DFT results

At the DFT-r2SCAN level, MgZn2Te3 (Imm2) shows a conventional cell volume (Z = 2) of 362.8 Å³. According to r2SCAN+SOC, trigonal Rh2Pt (P-3m1) has a conventional cell volume (Z = 1) of 42.79 Å³ and a volume per atom of 14.26 Å³. According to vdW-DF3-opt2, tetragonal Ca4ICl3F4 (P4mm) has a conventional cell volume of 234.4 Å³, a number of atoms in the cell of 12 and a volume per atom of 19.53 Å³. At the DFT-r2SCAN level, monoclinic TiSi3O8 (P2/m) shows a conventional cell volume of 101.1 Å³ and a number of formula units Z of 1. According to r2SCAN+rVV10, rhombohedral HoOBr (holmium oxide bromide) (R-3m) has a conventional cell volume (hexagonal axes, 18 atoms) of 365.2 Å³ and a volume per atom of 20.29 Å³. At the DFT-r2SCAN level, orthorhombic V3Ni10Cu5Pb2 (Amm2) shows a conventional cell volume of 1045 Å³ and a number of formula units Z of 4. According to LAK, tetragonal Au2Mg (I4/mmm) has a conventional cell volume (Z = 2) of 111.8 Å³. According to BEEF-vdW, cubic MgRhIn2 (Fm-3m) has a conventional cell volume of 309.1 Å³, a number of formula units Z of 4 and a volume per atom of 19.32 Å³. At the r2SCAN+rVV10 level, tetragonal CaIn (I4/mmm) shows a conventional cell volume of 444.5 Å³ and a number of formula units Z of 8. According to r2SCAN+D3(BJ), trigonal Ge2SnS2Se4 (P3m1) has a conventional cell volume (Z = 1) of 206.4 Å³. At the RPBE level, TiN (titanium mononitride) shows a conventional cell volume of 78.28 Å³ and a number of atoms in the cell of 8. At the DFT-PBEsol level, Sc3RuCo2Sn3 (P-62m) shows a conventional cell volume of 156.1 Å³ and a number of atoms in the cell of 9. According to MACE-MPA-0 (machine-learned potential), rhombohedral LuCuO2 (R-3m) has a conventional cell volume (hexagonal axes) of 176.1 Å³ and a number of atoms in the cell of 12. According to DFT-r2SCAN, hexagonal Y3Mn3In2Ga (P-62m) has a conventional cell volume of 203.4 Å³, a number of atoms in the cell of 9 and a volume per atom of 22.60 Å³. At the DFT-HSE06 level, tetragonal FeAlGe (P4/nmm) shows a conventional cell volume of 83.74 Å³ and a number of formula units Z of 2. At the r2SCAN+rVV10 level, Gd6CoTe2 (P-62m) shows a conventional cell volume (9 atoms) of 242.5 Å³.